Computed values

* rhombohedral MgSnO3 (R32, no. 155): SevenNet-l3i5 (machine-learned potential) unit cell volume (hexagonal axes, Z = 6) 351.5 Å³